Computed values

arsenic(III) iodide [#148] by HSE06 => calculated minimum vertical gap between the valence and conduction bands 2.89 eV